DFT (r2SCAN) run on Ta3Rh7 [C2/m] finished: E_hull = 19 meV atom⁻¹, cohesive energy (E_coh) = 6.82 eV/atom, density of states at the Fermi level = 0.66 per eV per atom, Sommerfeld parameter γ from the bare DOS at E_F = 15.5 mJ/(mol K²), mass density = 14.23 g/cm^3, ΔE_f with SOC = -0.622 eV/atom
a learned potential, harmonic, at constant volume, without any electrons' part, on a structure that the potential relaxed and DFT didn't run on Rb4Pd intermetallic [P-3m1, #164] finished: lattice specific heat C_v at 298 K (harmonic phonons, ML potential) = 124.0 J/(mol K)